* TiNbC (space group P3m1): PET-OMAD-S (machine-learned potential) (remark: without LO-TO splitting) highest zone-center phonon 630 cm⁻¹
* GaO (space group P6₃/mmc): r²SCAN+rVV10 density 5.62 g/cm³, energy above competing phases 143 meV/atom, cohesive energy 4.59 eV/atom
* MgN₆ (space group P6₃/m): DFT-PBEsol calculated band gap 0.00 eV
* Pd₂Au₂PbSb₃ (space group Imm2): DFT-r2SCAN bulk modulus 97 GPa
* Ru₃RhGe₄ (space group R3): r²SCAN, from the Fermi surface mean plasma frequency 1.77 eV
* GeOsS (space group Pmn2₁): DFT-r2SCAN density 10.21 g/cm³, cohesive energy 5.28 eV/atom
* Ti₃InB₄ (space group R3̄m): DFT-r2SCAN magnetic moment 0.00 μB per atom
* LaPdGa6 (space group P4/mmm): DFT-r2SCAN density 7.25 g/cm³, energy above competing phases -18 meV/atom, cohesive energy 3.71 eV/atom, states at Fermi level 0.30 per eV per atom
* NaF₂ (space group Immm): r²SCAN+rVV10 density 2.49 g/cm³, energy above competing phases 70 meV/atom, cohesive energy 2.92 eV/atom
* La₂NiFeO₆ (space group R3̄): r²SCAN+U density 6.88 g/cm³, states at Fermi level 0.12 per eV per atom
* L12 Pt₃Ga: DFT-r2SCAN density 18.23 g/cm³, energy above competing phases 21 meV/atom, cohesive energy 5.43 eV/atom, states at Fermi level 0.68 per eV per atom
* 1T-SnSe₂: a fit to the RPA's screening (on r²SCAN's bands) inverse range of the screening 1.22 Å⁻¹
* Ru₂Ni (space group P3̄m1), Co-on-Ru substitution, 25% Co: DFT-PBEsol lattice constant a 2.600 Å, lattice constant c 6.197 Å, mean distance from the doped site to its 12 nearest neighbours 2.545 Å, change in volume per atom -3.807 %
* LiMg2P2 (space group I4/mmm): DFT-PBE formation energy -0.31 eV per atom
* SrPO₃F (space group P2₁/c): DFT-HSE06 calculated band gap 6.95 eV
* Pb₂GeTe₃ (space group P3m1): DFT-HSE06 calculated band gap 0.98 eV
* Li₂MnCl₄ (space group I4/mmm): PBEsol+DMFT at 600 K, paramagnetic paramagnet's largest lasting local moment along one axis by DMFT 4.9 μB, gap of the paramagnet by DMFT 4.8 eV
* Li₂Co₃S₄ (space group C2/c), transition: Néel: r²SCAN fit to orders Curie-Weiss temperature by the fit to orders -852 K
* CrNiB₃ (space group Cmcm): DFT-r2SCAN density 6.08 g/cm³, cohesive energy 5.65 eV/atom, states at Fermi level 0.286 per eV per atom
* K₄ZnP₂ (space group R3̄m): DFT-r2SCAN magnetic moment 0.00 μB per atom
* TaRu₃ (space group Pm3̄m): DFT-r2SCAN formation energy -0.20 eV per atom
* AlIn (space group P4/mmm): rSCAN density of states within about 0.4 eV of the Fermi level 0.413 states/eV per atom
* Cs₂GeTe₃ (space group C2/m): r²SCAN+rVV10 shear modulus 4.2 GPa, Young's modulus 11.1 GPa
* parkerite-type Pd₃Bi₂Se₂: r²SCAN+rVV10, from the Fermi surface mean plasma frequency 3.52 eV
* CoMn₂O₄ (space group I4₁/a), transition: Curie: r²SCAN+U fit to orders, mean field mean-field Curie temperature by the fit to orders 168 K
* 3R-CuRhO₂, +1.6% biaxial strain in the (0001) plane: optB88-vdW energy relative to the unstrained cell 3.891 meV/atom, mean in-plane stress, positive in tension 3.160 GPa
* Rb₃TaSe₅ (space group P6₃/m): r²SCAN+rVV10 formation energy -1.13 eV per atom
* LaY₃As₄ (space group Pm3̄m): DFT-PBEsol shear modulus (Hill average) 50.37 GPa, Young's modulus (Hill average) 124.5 GPa, highest zone-centre vibration of the computed cell 203.4 cm⁻¹, energy of mixing from YAs and LaAs in the Fm-3m structure 33.79 meV/atom, Poisson's ratio (Hill average) 0.236, longitudinal speed of sound in a polycrystal 4.990 km/s
* ZrTiO₄ (space group I4₁/a): DFT-r2SCAN density 5.23 g/cm³, energy above competing phases 13 meV/atom, cohesive energy 7.13 eV/atom; vs experiment: ZrTiO4 (orthorhombic, Pbcn): density 5.15 g/cm³ (theoretical density from unit cell)
* α-PtO₂ (space group P3̄m1), atomically thin sheet, 3 layers: rev-vdW-DF2 cleavage energy 0.39 J/m²
* PdPt3Se3Te (space group Pm), on the lattice of PdPt3S3Te: MACE-MPA-0 (machine-learned potential) lowest optical phonon at the zone centre (negative if imaginary) 19.81 cm⁻¹
* YPd2Sb (space group Fm-3m): DFT-r2SCAN magnetic moment 0.00 μB per atom